Calculated properties

rocksalt cesium iodide by r2SCAN meta-GGA → density 3.65 g/cm³, energy above competing phases -262 meV/atom, cohesive energy 2.74 eV/atom; vs experimental value: CsI (Pm-3m): density = 4.51 g/cm³ (298 K, unactivated), cohesive energy = 534 kJ/mol, or 2.77 eV per atom (heats of formation)
tantalum tungsten nitride (Ta$_3$WN$_4$) (P$\bar{6}$m2, hexagonal) by DFT (PBEsol) → density of states within about 0.4 eV of the Fermi level 0.274 states/eV per atom